Calculations on monoclinic intermetallic Rh₄Pt₃Zn (C2/m, no. 12) with DFT (r2SCAN) yield an energy above hull (E_hull) of 59 meV per atom, a cohesion energy of 5.16 eV/atom, a Fermi-level density of states of 1.28 per eV per atom, a γ_band of 24.08 mJ/(mol K²), a density of 15.46 g/cm3 and a ΔE_f with SOC of -0.131 eV/atom. With DFT (r2SCAN), we obtain for orthorhombic Mo₅SiP₂ (Immm, no. 71) an energy above hull (E_hull) of 117 meV per atom, a cohesion energy of 5.35 eV/atom, a Fermi-level density of states of 0.59 per eV per atom, a γ_band of 11.12 mJ/(mol K²) and a density of 8.06 g/cm3. Calculations on triclinic lanthanum cobalt manganese oxide (La₄CoMn₃O₁₂) (P1̄, no. 2) with r2SCAN+U yield an energy above hull (E_hull) of 0.0 meV per atom, a Fermi-level density of states of 0.017 per eV per atom, a γ_band of 0.8 mJ/(mol K²) and a density of 6.71 g/cm3. Calculations on CsCl-type ScAl with DFT (r2SCAN) yield an energy above hull (E_hull) of 6 meV per atom, a cohesion energy of 4.28 eV/atom, a Fermi-level density of states of 0.36 per eV per atom, a γ_band of 1.70 mJ/(mol K²) and a density of 3.12 g/cm3. Calculations on orthorhombic intermetallic Y₆Rh₅Cu (Cmmm, no. 65) with DFT (r2SCAN) yield an energy above hull (E_hull) of 12 meV per atom, a cohesion energy of 5.42 eV/atom, a Fermi-level density of states of 0.52 per eV per atom, a γ_band of 14.9 mJ/(mol K²) and a density of 7.66 g/cm3. With DFT (r2SCAN), we obtain for Y3Sc3In2 (Pmmm) an energy above hull (E_hull) of 45 meV per atom, a cohesion energy of 3.99 eV/atom, a Fermi-level density of states of 0.78 per eV per atom, a γ_band of 14.80 mJ/(mol K²) and a density of 5.02 g/cm3. Calculations on orthorhombic titanium silicide (Ti₃Si) (Pmmn, no. 59) with DFT (r2SCAN) yield an energy above hull (E_hull) of 56 meV per atom, a cohesion energy of 5.16 eV/atom, a Fermi-level density of states of 0.61 per eV per atom, a γ_band of 5.72 mJ/(mol K²) and a density of 4.62 g/cm3. With DFT (r2SCAN), we obtain for trigonal intermetallic Ba₃Ca₂Mg₂Au₄ (P3̄m1, no. 164) an energy above hull (E_hull) of 91 meV per atom, a cohesion energy of 3.07 eV/atom, a Fermi-level density of states of 0.54 per eV per atom, a γ_band of 14.1 mJ/(mol K²), a density of 6.21 g/cm3 and a ΔE_f with SOC of -0.589 eV/atom. With r2SCAN+rVV10, we obtain for hexagonal cesium vanadium arsenide (Cs₆VAs₄) (P6₃mc, no. 186) an energy above hull (E_hull) of 13 meV per atom, a cohesion energy of 2.58 eV/atom, a Fermi-level density of states of 0.65 per eV per atom, a γ_band of 16.7 mJ/(mol K²) and a density of 4.24 g/cm3. With DFT (r2SCAN), we obtain for orthorhombic intermetallic Ca₃ZnGa₂ (Cmmm, no. 65) an energy above hull (E_hull) of 52 meV per atom, a cohesion energy of 2.64 eV/atom, a Fermi-level density of states of 0.49 per eV per atom, a γ_band of 6.90 mJ/(mol K²) and a density of 3.70 g/cm3. Calculations on tetragonal intermetallic Sc₅Mg₂Pt₂Ag (P4/mbm, no. 127) with DFT (r2SCAN) yield an energy above hull (E_hull) of 54 meV per atom, a cohesion energy of 4.41 eV/atom, a Fermi-level density of states of 0.59 per eV per atom, a γ_band of 13.8 mJ/(mol K²), a density of 5.91 g/cm3 and a ΔE_f with SOC of -0.630 eV/atom. Calculations on monoclinic Sc₃Se₂S₂ (C2/m, no. 12) with DFT (r2SCAN) yield an energy above hull (E_hull) of 14 meV per atom, a cohesion energy of 5.38 eV/atom, a Fermi-level density of states of 0.35 per eV per atom, a γ_band of 5.81 mJ/(mol K²) and a density of 3.89 g/cm3. With DFT (r2SCAN), we obtain for tetragonal strontium copper silver antimonide (Sr₂Cu₄AgSb₃) (P4̄m2, no. 115) an energy above hull (E_hull) of 48 meV per atom, a cohesion energy of 3.43 eV/atom, a Fermi-level density of states of 0.26 per eV per atom, a γ_band of 6.0 mJ/(mol K²), a density of 6.95 g/cm3 and a ΔE_f with SOC of -0.466 eV/atom. With DFT (r2SCAN), we obtain for RhPt9Ga2 (P4/mmm) an energy above hull (E_hull) of 39 meV per atom, a cohesion energy of 5.48 eV/atom, a Fermi-level density of states of 0.98 per eV per atom, a γ_band of 27.8 mJ/(mol K²), a density of 18.48 g/cm3 and a ΔE_f with SOC of -0.274 eV/atom. Calculations on orthorhombic intermetallic SmPdSn (Pnma, no. 62) with DFT (r2SCAN) (remark: 4f levels left out) yield an energy above hull (E_hull) of 0.0 meV per atom, a Fermi-level density of states of 0.54 per eV per atom, a γ_band of 3.78 mJ/(mol K²), a density of 9.09 g/cm3 and a ΔE_f with SOC of -0.980 eV/atom. With DFT (r2SCAN), we obtain for Co2CrIn (Fm-3m) an energy above hull (E_hull) of 209 meV per atom, a cohesion energy of 3.63 eV/atom, a Fermi-level density of states of 0.82 per eV per atom, a γ_band of 7.76 mJ/(mol K²) and a density of 8.65 g/cm3. Calculations on monoclinic intermetallic Fe₂Pd₈Bi (C2/m, no. 12) with DFT (r2SCAN) yield an energy above hull (E_hull) of 20 meV per atom, a cohesion energy of 4.21 eV/atom, a Fermi-level density of states of 0.53 per eV per atom, a γ_band of 13.8 mJ/(mol K²), a density of 11.45 g/cm3 and a ΔE_f with SOC of -0.149 eV/atom. With DFT (r2SCAN), we obtain for tetragonal intermetallic RhPt₉Zn₂ (P4/mmm, no. 123) an energy above hull (E_hull) of 0.0 meV per atom, a cohesion energy of 5.22 eV/atom, a Fermi-level density of states of 0.85 per eV per atom, a γ_band of 24.1 mJ/(mol K²), a density of 18.55 g/cm3 and a ΔE_f with SOC of -0.246 eV/atom. With DFT (r2SCAN), we obtain for hexagonal rhodium zinc boride (Rh₃ZnB) (P6₃/mmc, no. 194) an energy above hull (E_hull) of 115 meV per atom, a cohesion energy of 5.07 eV/atom, a Fermi-level density of states of 0.96 per eV per atom, a γ_band of 11.30 mJ/(mol K²) and a density of 10.02 g/cm3. With DFT (r2SCAN), we obtain for orthorhombic intermetallic Ca₂Pd₄Sn₃ (Cmce, no. 64) an energy above hull (E_hull) of 12 meV per atom, a cohesion energy of 4.11 eV/atom, a Fermi-level density of states of 0.39 per eV per atom, a γ_band of 8.28 mJ/(mol K²), a density of 7.67 g/cm3 and a ΔE_f with SOC of -0.732 eV/atom. With DFT (r2SCAN), we obtain for La4NS3 (Cmmm) an energy above hull (E_hull) of 35 meV per atom, a cohesion energy of 5.85 eV/atom, a Fermi-level density of states of 0.43 per eV per atom, a γ_band of 8.16 mJ/(mol K²) and a density of 5.80 g/cm3. Calculations on tetragonal dysprosium titanium silicide (DyTiSi) (P4/nmm, no. 129) with DFT (r2SCAN) yield an energy above hull (E_hull) of 0.0 meV per atom, a Fermi-level density of states of 0.41 per eV per atom, a γ_band of 2.88 mJ/(mol K²), a density of 6.43 g/cm3 and a net magnetic moment excluding 4f moments of 0.20 μB per formula unit. With DFT (r2SCAN), we obtain for V2MoFe (Fm-3m) an energy above hull (E_hull) of 32 meV per atom, a cohesion energy of 5.00 eV/atom, a Fermi-level density of states of 0.49 per eV per atom, a γ_band of 4.60 mJ/(mol K²) and a density of 7.82 g/cm3. With DFT (r2SCAN), we obtain for orthorhombic intermetallic La₂Ag₂In₃ (Cmcm, no. 63) an energy above hull (E_hull) of 68 meV per atom, a cohesion energy of 3.45 eV/atom, a Fermi-level density of states of 0.87 per eV per atom, a γ_band of 14.42 mJ/(mol K²) and a density of 7.47 g/cm3. Calculations on CaPd3Bi3 (C2/m) with DFT (r2SCAN) yield an energy above hull (E_hull) of 85 meV per atom, a cohesion energy of 3.47 eV/atom, a Fermi-level density of states of 0.36 per eV per atom, a γ_band of 6.02 mJ/(mol K²), a density of 9.96 g/cm3 and a ΔE_f with SOC of -0.394 eV/atom. Calculations on tetragonal titanium molybdenum germanide (Ti₂MoGe) (P4/mmm, no. 123) with DFT (r2SCAN) yield an energy above hull (E_hull) of 70 meV per atom, a cohesion energy of 5.20 eV/atom, a Fermi-level density of states of 0.41 per eV per atom, a γ_band of 3.88 mJ/(mol K²) and a density of 7.13 g/cm3. With DFT (r2SCAN), we obtain for tetragonal intermetallic Nb₆FeRh (I4/mmm, no. 139) an energy above hull (E_hull) of 86 meV per atom, a cohesion energy of 6.17 eV/atom, a Fermi-level density of states of 0.83 per eV per atom, a γ_band of 15.60 mJ/(mol K²) and a density of 8.87 g/cm3. With DFT (r2SCAN), we obtain for monoclinic intermetallic Pd₂Cu₂Zn₃ (C2/m, no. 12) an energy above hull (E_hull) of 42 meV per atom, a cohesion energy of 3.25 eV/atom, a Fermi-level density of states of 0.26 per eV per atom, a γ_band of 4.27 mJ/(mol K²) and a density of 9.59 g/cm3. With DFT (r2SCAN), we obtain for tetragonal intermetallic ZrPtAg (I4mm, no. 107) an energy above hull (E_hull) of 109 meV per atom, a cohesion energy of 5.44 eV/atom, a Fermi-level density of states of 0.36 per eV per atom, a γ_band of 2.55 mJ/(mol K²), a density of 12.06 g/cm3 and a ΔE_f with SOC of -0.679 eV/atom. With r2SCAN+rVV10, we obtain for monoclinic sodium thallium antimonide (Na₆TlSb₄) (C2/c, no. 15) an energy above hull (E_hull) of 61 meV per atom, a cohesion energy of 2.24 eV/atom, a Fermi-level density of states of 0.06 per eV per atom, a γ_band of 1.6 mJ/(mol K²), a density of 4.37 g/cm3 and a ΔE_f with SOC of -0.394 eV/atom. With r2SCAN+rVV10, we obtain for rhombohedral calcium lanthanum yttrium telluride (CaLa₄Y₃Te₈) (R3̄m, no. 166) an energy above hull (E_hull) of 20 meV per atom, a cohesion energy of 5.00 eV/atom, a Fermi-level density of states of 0.57 per eV per atom, a γ_band of 21.6 mJ/(mol K²), a density of 6.20 g/cm3 and a ΔE_f with SOC of -1.726 eV/atom. With r2SCAN+rVV10, we obtain for monoclinic lanthanum ruthenium iodide (La₃RuI₃) (P2₁/m, no. 11) an energy above hull (E_hull) of 0.0 meV per atom, a cohesion energy of 4.66 eV/atom, a Fermi-level density of states of 0.15 per eV per atom, a γ_band of 2.45 mJ/(mol K²), a density of 5.86 g/cm3 and a ΔE_f with SOC of -1.261 eV/atom.